Cd(C2H6OS)2(SCN)2 [P-1] was studied in r2SCAN+rVV10 shifted to the HSE06 gap, where its refractive index n (λ → ∞) equals 1.76, its ion-clamped dielectric constant equals 3.10, its n(589 nm) equals 1.79, its static electronic birefringence equals 0.305, its 589 nm birefringence equals 0.337 and its Abbe number equals 32.
Within r2SCAN+rVV10 shifted to the HSE06 gap, Rb2(SH)I [P21/m] is found to have a refractive index n (λ → ∞) of 1.70, an ion-clamped dielectric constant of 2.87, a n(589 nm) of 1.73, a static electronic birefringence of 0.007, a 589 nm birefringence of 0.011 and an Abbe number of 28.
SrPrIO6 [P-31c] was studied in r2SCAN shifted to the HSE06 gap, where its refractive index n (λ → ∞) equals 1.81, its ion-clamped dielectric constant equals 3.26, its n(589 nm) equals 1.83, its static electronic birefringence equals 0.090, its 589 nm birefringence equals 0.095 and its Abbe number equals 43.
Within r2SCAN shifted to the HSE06 gap, lithium cobalt titanium selenide (LiCoTiSe3) [P21/m] is found to have a refractive index n (λ → ∞) of 3.48, an ion-clamped dielectric constant of 12.1, a n(589 nm) of 3.37, a static electronic birefringence of 1.137, a 589 nm birefringence of 0.812 and a direct absorption onset at α = 1 μm⁻¹ of 0.85 eV.